Computed values

r2SCAN+U gives CoRh2TiO6 (R3) an average partial charge on cobalt by Bader partitioning of 1.43 e, an average partial charge on rhodium by Bader partitioning of 1.37 e, an average partial charge on titanium by Bader partitioning of 2.34 e and an average partial charge on oxygen by Bader partitioning of -1.09 e.
DFT-r2SCAN predicts that V3W2Cr4 (P-3m1) has an average partial charge on vanadium by Bader partitioning of 0.66 e, an average partial charge on tungsten by Bader partitioning of -0.80 e and an average partial charge on chromium by Bader partitioning of -0.09 e.
DFT-r2SCAN gives Ag2ZnGeS4 (Pmn21) an average partial charge on silver by Bader partitioning of 0.45 e, an average partial charge on zinc by Bader partitioning of 0.98 e, an average partial charge on germanium by Bader partitioning of 1.43 e and an average partial charge on sulfur by Bader partitioning of -0.83 e.
DFT-r2SCAN predicts that LaFeC2 (Cc) has an average partial charge on lanthanum by Bader partitioning of 1.63 e, an average partial charge on iron by Bader partitioning of 0.39 e and an average partial charge on carbon by Bader partitioning of -1.01 e.
r2SCAN+rVV10 gives parapierrotite (TlSb5S8) an average partial charge on thallium by Bader partitioning of 0.66 e, an average partial charge on antimony by Bader partitioning of 1.25 e and an average partial charge on sulfur by Bader partitioning of -0.87 e.
DFT-r2SCAN predicts that Y5Mg4Au (P4/mmm) has an average partial charge on yttrium by Bader partitioning of 1.16 e, an average partial charge on magnesium by Bader partitioning of -0.89 e and an average partial charge on gold by Bader partitioning of -2.23 e.
DFT-r2SCAN gives Cu3Te2 (P21/m) an average partial charge on copper by Bader partitioning of 0.21 e and an average partial charge on tellurium by Bader partitioning of -0.31 e.
DFT-r2SCAN predicts that ZrPd9Sn2 (P4/mmm) has an average partial charge on zirconium by Bader partitioning of 1.83 e, an average partial charge on palladium by Bader partitioning of -0.39 e and an average partial charge on tin by Bader partitioning of 0.85 e.
DFT-r2SCAN predicts that BaAgGe2 (Cmcm) has an average partial charge on barium by Bader partitioning of 1.31 e, an average partial charge on silver by Bader partitioning of -0.32 e and an average partial charge on germanium by Bader partitioning of -0.50 e.
DFT-r2SCAN predicts that Y5ZnS4 (I4/m) has an average partial charge on yttrium by Bader partitioning of 1.72 e, an average partial charge on zinc by Bader partitioning of -1.99 e and an average partial charge on sulfur by Bader partitioning of -1.65 e.
DFT-r2SCAN gives Ag2Cl2F (Cc) an average partial charge on silver by Bader partitioning of 0.84 e, an average partial charge on chlorine by Bader partitioning of -0.47 e and an average partial charge on fluorine by Bader partitioning of -0.73 e.
r2SCAN+U predicts that CuMn2CrO6 (P1) has an average partial charge on copper by Bader partitioning of 1.22 e, an average partial charge on manganese by Bader partitioning of 1.92 e, an average partial charge on chromium by Bader partitioning of 1.89 e and an average partial charge on oxygen by Bader partitioning of -1.16 e.
DFT-r2SCAN gives holmium dihydride (Fm-3m) an average partial charge on holmium by Bader partitioning of 1.65 e and an average partial charge on hydrogen by Bader partitioning of -0.82 e.
r2SCAN+rVV10 predicts that Cs2H2Te (C2/c) has an average partial charge on cesium by Bader partitioning of 0.74 e, an average partial charge on hydrogen by Bader partitioning of -0.02 e and an average partial charge on tellurium by Bader partitioning of -1.45 e.
r2SCAN+U gives Sr4Ca4Mn7TiO24 (Cm) an average partial charge on strontium by Bader partitioning of 1.61 e, an average partial charge on calcium by Bader partitioning of 1.62 e, an average partial charge on manganese by Bader partitioning of 2.02 e, an average partial charge on titanium by Bader partitioning of 2.36 e and an average partial charge on oxygen by Bader partitioning of -1.23 e.
DFT-r2SCAN predicts that RbK2LaF6 (R3) has an average partial charge on rubidium by Bader partitioning of 0.91 e, an average partial charge on potassium by Bader partitioning of 0.89 e, an average partial charge on lanthanum by Bader partitioning of 2.31 e and an average partial charge on fluorine by Bader partitioning of -0.83 e.
DFT-r2SCAN predicts that ThCu2Si2 (I4/mmm) has an average partial charge on thorium by Bader partitioning of 1.78 e, an average partial charge on copper by Bader partitioning of -0.34 e and an average partial charge on silicon by Bader partitioning of -0.56 e.
DFT-r2SCAN predicts that Zr9Pt11 (I4/m) has an average partial charge on zirconium by Bader partitioning of 1.82 e and an average partial charge on platinum by Bader partitioning of -1.49 e.
DFT-r2SCAN predicts that AgAl2 (P3m1) has an average partial charge on silver by Bader partitioning of -0.74 e and an average partial charge on aluminum by Bader partitioning of 0.37 e.
DFT-r2SCAN predicts that Sc4NiRh2Pd (R-3m) has an average partial charge on scandium by Bader partitioning of 1.56 e, an average partial charge on nickel by Bader partitioning of -1.21 e, an average partial charge on rhodium by Bader partitioning of -1.80 e and an average partial charge on palladium by Bader partitioning of -1.42 e.
DFT-r2SCAN gives Zr8Rh3Ag (P4/mmm) an average partial charge on zirconium by Bader partitioning of 0.83 e, an average partial charge on rhodium by Bader partitioning of -1.68 e and an average partial charge on silver by Bader partitioning of -1.17 e.
r2SCAN+rVV10 gives RbTl3Br8 (C2/m) an average partial charge on rubidium by Bader partitioning of 0.87 e, an average partial charge on thallium by Bader partitioning of 0.97 e and an average partial charge on bromine by Bader partitioning of -0.47 e.
DFT-r2SCAN gives BaIr2In8 (C2/m) an average partial charge on barium by Bader partitioning of 1.16 e, an average partial charge on iridium by Bader partitioning of -1.30 e and an average partial charge on indium by Bader partitioning of 0.18 e.
DFT-r2SCAN gives Zr5TiIn4 (P4/mmm) an average partial charge on zirconium by Bader partitioning of 0.61 e, an average partial charge on titanium by Bader partitioning of 0.40 e and an average partial charge on indium by Bader partitioning of -0.87 e.